| compound | space group | functional | remark | result |
|---|---|---|---|---|
| InZrHf$_{2}$ | P4/mmm | AM05 | - | volume of the unit cell 86.52 Å³; number of atoms in the cell 4 |
| SnZnO$_{2}$ | P4mm | vdW-DF-cx | - | volume of the unit cell 64.38 Å³; number of formula units Z 1; volume per atom 16.10 Å³ |
| ScYO$_{2}$Te | I4mm | HSE06 | - | volume of the unit cell (10 atoms) 176.1 Å³ |
| Ga$_{4}$N$_{3}$As | P3m1 | PET-OMAD-S (machine-learned potential) | - | volume of the unit cell 109.5 Å³; number of formula units Z 1 |
| MgSrAsI | R$\bar{3}$m | HSE06+D3(BJ) | - | volume of the unit cell (hexagonal axes) 723.8 Å³; number of formula units Z 6 |
| Al$_{3}$Sr$_{2}$ | Cmcm | PBEsol | - | volume of the unit cell 564.6 Å³; number of atoms in the cell 20 |
| YNb2Ni2 | I4/mmm | HSE06 | - | volume of the unit cell 176.8 Å³; number of formula units Z 2 |
| RuOsTe4 | P2/m | r²SCAN | - | volume of the unit cell (Z = 1) 139.1 Å³ |
| TiHfSi$_{4}$C$_{6}$ | Cm | PET-MAD-S 1.6 (machine-learned potential) | - | volume of the unit cell 277.2 Å³; number of formula units Z 2; volume per atom 11.55 Å³ |
| ordered Ga$_{0.6}$Al$_{0.4}$P$_{0.2}$As$_{0.8}$ | R3m | PET-OMat-S (machine-learned potential) | - | volume of the unit cell (hexagonal axes, 30 atoms) 693.4 Å³ |
| ZrHfSiO$_{6}$ | C2/c | PBE | - | volume of the unit cell (36 atoms) 436.3 Å³ |
| GeTaWS$_{7}$ | Pm | r²SCAN+rVV10 | - | volume of the unit cell (Z = 8) 1660 Å³; volume per atom 20.75 Å³ |
| SZO | Imma | PBEsol | - | volume of the unit cell (20 atoms) 275.1 Å³; volume per atom 13.75 Å³ |
| Sn$_{2}$GePb$_{5}$ | Amm2 | PET-MAD-S 1.6 (machine-learned potential) | - | volume of the unit cell 600.6 Å³; number of formula units Z 2 |
| holmium mononitride | Fm$\bar{3}$m | SCAN | - | volume of the unit cell 113.2 Å³; number of atoms in the cell 8 |
| Cd$_{2}$SrSb$_{2}$ | P$\bar{3}$m1 | rev-vdW-DF2 | - | volume of the unit cell (Z = 1) 152.3 Å³ |
| Ga$_{3}$Co$_{2}$Ti$_{3}$ | P$\bar{6}$2m | r²SCAN+rVV10 | - | volume of the unit cell 112.2 Å³; number of atoms in the cell 8 |
| W$_{5}$AlTa$_{4}$ | P4/mmm | r²SCAN+rVV10 | - | volume of the unit cell (10 atoms) 164.0 Å³; volume per atom 16.40 Å³ |
| ditantalum silicide | I4/mcm | MACE-MPA-0 (machine-learned potential) | - | volume of the unit cell (12 atoms) 194.4 Å³ |
| PdTeO$_{4}$ | C2/c | PBEsol | - | volume of the unit cell (Z = 4) 389.7 Å³ |
| Co$_{3}$Cu$_{2}$O$_{4}$ | R$\bar{3}$m | r²SCAN+U | - | volume of the unit cell (hexagonal axes) 298.6 Å³; number of atoms in the cell 27 |
| CrCs$_{2}$ClBr$_{5}$ | I4mm | PET-OMat-S (machine-learned potential) | - | volume of the unit cell 646.1 Å³; number of atoms in the cell 18 |
| Hf2V | P-3m1 | SevenNet-0 (machine-learned potential) | doubtful: it relaxed to a cell whose proportions differ from the given one's by over 8% | volume of the unit cell 116.7 Å³; number of formula units Z 2; volume per atom 19.45 Å³ |
| SnGeSeTe | Pm | rev-vdW-DF2 | - | volume of the unit cell 222.7 Å³; number of formula units Z 2; volume per atom 27.84 Å³ |
| CoRu$_{5}$W$_{2}$ | Amm2 | PET-OMat-S (machine-learned potential) | - | volume of the unit cell (16 atoms) 222.0 Å³ |
| AuNbN2 | R-3m | TM | - | volume of the unit cell (hexagonal axes) 158.8 Å³; number of atoms in the cell 12 |
| AlNiTi$_{4}$ | I422 | LDA | - | volume of the unit cell 180.0 Å³; number of formula units Z 2 |
| HfMoZrTiO8 | P2 | CHGNet 0.3.0 (machine-learned potential) | - | volume of the unit cell 162.8 Å³; number of formula units Z 1; volume per atom 13.57 Å³ |
| ordered Ba$_{3}$Sn$_{0.5}$Ge$_{0.5}$O | Fm$\bar{3}$m | AM05 | - | volume of the unit cell 1240 Å³; number of atoms in the cell 40 |
| phosphorus | P$\bar{3}$m1 | optPBE-vdW | - | volume of the unit cell (2 atoms) 45.21 Å³; volume per atom 22.60 Å³ |
| Y2Sc2O | P4/mmm | r²SCAN | - | volume of the unit cell (Z = 1) 109.5 Å³ |
| BiSbSe$_{3}$ | Cm | PBE+D3(BJ) | - | volume of the unit cell 533.9 Å³; number of formula units Z 4 |